Computed values

crystal  space group  case  functional  result
alpha-PbBiVO5  -  at 2.5 GPa  DFT (PBEsol)  lowest optical phonon at the zone centre (negative if imaginary) 44.69 cm⁻¹; mean electronic relative permittivity 5.687; long-wavelength refractive index (mean over directions) 2.385
NaMg2InSe4  Ama2  -  DFT (PBEsol)  energy relative to the I-42m order 22.75 meV/atom